{"formula": "Li2CeP2 (0001) surface", "sg": "#164", "case": "Li termination above P, from the bulk band edges", "xc": "r2SCAN meta-GGA", "conduction band minimum below the vacuum level [eV]": 2.88}
{"formula": "MgCd4S5", "sg": "I-4", "case": "Li on Cd's site, in the growth that favours it most", "xc": "r²SCAN+rVV10 with HSE06 band edges", "formation energy (charge +1, Fermi level at VBM) [eV]": 0.85, "formation energy (charge 0, Fermi level at VBM) [eV]": 1.25, "formation energy (charge -1, Fermi level at VBM) [eV]": 1.74}
{"formula": "palmierite-type Ba3V2O8 (0001) with a fcc Ag (111) overlayer", "xc": "r²SCAN+rVV10", "shortest interatomic distance across the interface [Å]": 3.09, "interface dipole [eV]": 1.92}
{"formula": "Ba3Lu4O9", "sg": "#155", "case": "p-type conduction", "xc": "r²SCAN+SOC", "remark": "The holes are so heavy that they may hop rather than move in bands, which the calculation assumes", "Seebeck coefficient (1e+18 cm⁻³ doping, 600 K) [μV K⁻¹]": 817, "Seebeck coefficient (1e+19 cm⁻³ doping, 600 K) [μV K⁻¹]": 619, "Seebeck coefficient (1e+20 cm⁻³ doping, 600 K) [μV K⁻¹]": 421, "Seebeck coefficient (1e+21 cm⁻³ doping, 600 K) [μV K⁻¹]": 227}
{"formula": "CuPt-ordered InGaP2", "sg": "R3m", "case": "interstitial H, in the growth that favours it most", "xc": "r²SCAN with HSE06 band edges", "defect formation energy at mid-gap [eV]": 1.64}
{"formula": "Ag2ZnGeS3Te", "sg": "Cm", "xc": "r2SCAN meta-GGA", "volume [Å3/atom]": 23.4}
{"formula": "GdScS3", "sg": "#62", "xc": "r2SCAN meta-GGA", "heat of formation [eV/atom]": -2.29}
{"formula": "Na3Ag(NO3)4", "sg": "#155", "xc": "r2SCAN meta-GGA", "electron DOS effective mass [m_e]": 2.2, "effective DOS Nc (T = 300 K) [per cm³]": 8.4e+19, "energy of the next conduction band above the lowest one [eV]": 0.70, "effective mass of holes [m_e]": 5.9, "hole DOS effective mass [m_e]": 13, "Nv at room temperature [per cm³]": 1.1e+21}
{"formula": "Ba6Ga5", "sg": "#71", "xc": "r2SCAN meta-GGA", "product of resistivity and electron mean free path along the least favourable axis [×10⁻¹⁶ Ω m²]": 118, "current spin polarization [%]": -65}
{"formula": "SrLa2ZrO6", "sg": "#148", "xc": "WC", "volume [Å3/atom]": 15.9}
{"formula": "chalcopyrite CdGeAs2", "sg": "#122", "case": "biaxial ε∥ = -2.4%, (100) plane", "xc": "r2SCAN meta-GGA", "c [Å]": 11.04, "mass per unit volume [g/cm^3]": 5.629, "average nearest-neighbor distance [Å]": 2.477, "shortest bond length from Cd to its first coordination sphere [Å]": 2.632, "maximum first-shell bond length around cadmium [Å]": 2.636, "lattice strain perpendicular to the (100) planes [%]": 2.462, "lab value": "unstrained CdGeAs2 (chalcopyrite, I-42d): density = 5.6 g/cm³ (pycnometric); unstrained CdGeAs2 (tetragonal, I-42d): a = 5.943, c = 11.217 Å"}
{"formula": "Tl4O3", "sg": "#11", "case": "negative charge carriers (e⁻)", "xc": "HSE06+SOC", "Seebeck coefficient (1e+18 cm⁻³ doping, 900 K) [μV K⁻¹]": -545, "Seebeck coefficient (1e+19 cm⁻³ doping, 900 K) [μV K⁻¹]": -351, "Seebeck coefficient (1e+20 cm⁻³ doping, 900 K) [μV K⁻¹]": -177}
{"formula": "In2GaAlSb4", "sg": "#115", "case": "Cd_In (site 2 of 3), site fraction 1/8", "xc": "DFT-LDA", "remark": "doubtful", "net magnetic moment of the simulation cell (spin only) [μ_B]": 0.000, "largest atomic spin magnetic moment [μ_B]": 0.000}
{"formula": "ZrNi6Al", "sg": "#123", "case": "biaxial ε∥ = -1.5%, (110) plane", "xc": "r2SCAN meta-GGA", "lattice strain perpendicular to the (110) planes [%]": 1.349}
{"formula": "Cu3AsS4", "sg": "I-42m", "case": "+3% uniaxial strain along [100], other dimensions held", "xc": "BEEF-vdW", "DOS within ~0.2 eV of EF [states/eV per atom]": 0.148}
{"formula": "LaPuS3", "sg": "Pnma", "xc": "r2SCAN meta-GGA", "principal EFG component Vzz at the La site [×10²¹ V/m²]": -8.12, "La quadrupolar asymmetry parameter ηQ": 0.20, "magnitude of the La quadrupole coupling constant [MHz]": 40.4, "frequency of the uppermost La NQR line [MHz]": 8.63}